formula, space group, theory, average on-site force constant of Cr [N/m], average on-site force constant of O [N/m], average on-site force constant of Cl [N/m]
CrOCl, Pmmn, r2SCAN+U+rVV10, 325, 247, 113